crystal	space group	system	method	heat of formation [eV atom⁻¹]
double perovskite LiSm2IrO6	-	-	DFT-PBE	-2.31
LiInTeCl2	Pmn21	-	DFT (r2SCAN)	-1.31
CuSeS	P213	-	r2SCAN+rVV10	-0.16
K3FeO4 (potassium iron oxide)	Fmm2	-	DFT (r2SCAN)	-1.58
Al2LaYO6 (aluminum lanthanum yttrium oxide)	R32	1:1 superlattice	MACE-MPA-0 (machine-learned potential)	-3.44
In17Mo4S32 (indium molybdenum sulfide)	Cmm2	-	DFT (r2SCAN)	-0.78
ScNiB2	Pnma	-	DFT (r2SCAN)	-0.66
MgNb2N4 (magnesium niobium nitride)	Cc	-	DFT (r2SCAN)	-1.13
WMo3N4	P-6m2	-	DFT-PBEsol	-0.57
Cs2AgSb (cesium silver antimonide)	Cmcm	-	HSEsol	-0.45
CaNiF3 (calcium nickel fluoride)	Pm-3m	-	DFT-PBEsol	-2.12
ScRuPdAl intermetallic	F-43m	-	DFT (r2SCAN)	-0.85